Computed values

Q: What does DFT-LDA give for zirconium niobium nitride (ZrNbN) in No. 156?
A: The density of electronic states g(E) within roughly 0.2 eV on either side of the Fermi level is 0.371 states/eV per atom and the mean Fermi velocity ⟨vF⟩ is 3.269 10⁵ m/s.